KNb0.5Sb0.5O3/CaZrO3 on CaZrO3(001) by a dielectric-dependent hybrid+SOC (remark: this method failed a lab check: barrier for electrons) -> conduction-band edge of CaZrO3 above that of KNb0.5Sb0.5O3 1.76 eV
In0.375Al0.5Ga0.125As/Al0.0625Ga0.9375As0.1875P0.8125 on GaAs(001) by HSE06+SOC -> conduction-band edge of Al0.0625Ga0.9375As0.1875P0.8125 above that of In0.375Al0.5Ga0.125As -0.0558 eV, valence-band edge of In0.375Al0.5Ga0.125As above that of Al0.0625Ga0.9375As0.1875P0.8125 0.129 eV, computed E_g(In0.375Al0.5Ga0.125As) 1.58 eV, computed E_g(Al0.0625Ga0.9375As0.1875P0.8125) 1.66 eV
Al0.6875In0.3125P–In0.3125Al0.0625Ga0.625P heterointerface, pseudomorphic on Al0.6875In0.3125P(001) by HSE06+SOC -> conduction-band edge of In0.3125Al0.0625Ga0.625P above that of Al0.6875In0.3125P 0.292 eV, valence-band edge of Al0.6875In0.3125P above that of In0.3125Al0.0625Ga0.625P -0.323 eV, computed E_g(Al0.6875In0.3125P) 2.186 eV, computed E_g(In0.3125Al0.0625Ga0.625P) 2.154 eV
ZnO–Zn0.875Cd0.125O heterointerface, pseudomorphic on Cd0.25Zn0.75O(0001) by HSE06+SOC -> conduction-band edge of Zn0.875Cd0.125O above that of ZnO -0.240 eV, computed E_g(ZnO) 2.47 eV, computed E_g(Zn0.875Cd0.125O) 2.16 eV
Zn0.0625Cd0.9375Se/Zn0.125Cd0.8125Mg0.0625S0.5625Se0.4375 on Zn0.125Cd0.875Se(001) by HSE06+SOC -> conduction-band edge of Zn0.125Cd0.8125Mg0.0625S0.5625Se0.4375 above that of Zn0.0625Cd0.9375Se 0.172 eV, valence-band edge of Zn0.0625Cd0.9375Se above that of Zn0.125Cd0.8125Mg0.0625S0.5625Se0.4375 0.213 eV, computed E_g(Zn0.0625Cd0.9375Se) 1.41 eV, computed E_g(Zn0.125Cd0.8125Mg0.0625S0.5625Se0.4375) 1.79 eV
Ga0.3125Al0.6875P–In0.1875Al0.1875Ga0.625P heterointerface, pseudomorphic on Al0.625Ga0.375P(001) by HSE06+SOC -> conduction-band edge of In0.1875Al0.1875Ga0.625P above that of Ga0.3125Al0.6875P 0.240 eV, valence-band edge of Ga0.3125Al0.6875P above that of In0.1875Al0.1875Ga0.625P -0.371 eV, computed E_g(Ga0.3125Al0.6875P) 2.23 eV, computed E_g(In0.1875Al0.1875Ga0.625P) 2.10 eV
KTaO3/K0.5Ag0.5Ta0.75Nb0.25O3 on La0.5Y0.5ScO3(001) by a dielectric-dependent hybrid+SOC (remark: this method failed a lab check: barrier for electrons) -> conduction-band edge of K0.5Ag0.5Ta0.75Nb0.25O3 above that of KTaO3 -0.231 eV
In0.5625Ga0.4375As/In0.1875Al0.5Ga0.3125P0.1875Sb0.8125 on InP(001) by HSE06+SOC -> conduction-band edge of In0.1875Al0.5Ga0.3125P0.1875Sb0.8125 above that of In0.5625Ga0.4375As 0.943 eV, valence-band edge of In0.5625Ga0.4375As above that of In0.1875Al0.5Ga0.3125P0.1875Sb0.8125 -0.520 eV, computed E_g(In0.5625Ga0.4375As) 0.601 eV, computed E_g(In0.1875Al0.5Ga0.3125P0.1875Sb0.8125) 1.02 eV
In0.5Al0.5As0.625Sb0.375–In0.25Al0.3125Ga0.4375As heterointerface, pseudomorphic on InP(001) by HSE06+SOC -> conduction-band edge of In0.25Al0.3125Ga0.4375As above that of In0.5Al0.5As0.625Sb0.375 -0.277 eV, valence-band edge of In0.5Al0.5As0.625Sb0.375 above that of In0.25Al0.3125Ga0.4375As 0.342 eV, computed E_g(In0.5Al0.5As0.625Sb0.375) 1.044 eV, computed E_g(In0.25Al0.3125Ga0.4375As) 1.110 eV
Ge0.5625Si0.4375–Si heterointerface, pseudomorphic on Si(110) by HSE06+SOC -> conduction-band edge of Si above that of Ge0.5625Si0.4375 -0.123 eV, valence-band edge of Ge0.5625Si0.4375 above that of Si 0.606 eV, computed E_g(Ge0.5625Si0.4375) 0.640 eV, computed E_g(Si) 1.123 eV
LaSc0.25Al0.75O3–NaSb0.5Ta0.5O3 heterointerface, pseudomorphic on LaSc0.25Al0.75O3(001) by a dielectric-dependent hybrid+SOC (remark: this method failed a lab check: barrier for electrons) -> conduction-band edge of NaSb0.5Ta0.5O3 above that of LaSc0.25Al0.75O3 -1.06 eV
PbTiO3–YIn0.5Ga0.5O3 heterointerface, pseudomorphic on SrTiO3(001) by a dielectric-dependent hybrid+SOC (remark: this method failed a lab check: barrier for electrons) -> conduction-band edge of YIn0.5Ga0.5O3 above that of PbTiO3 1.910 eV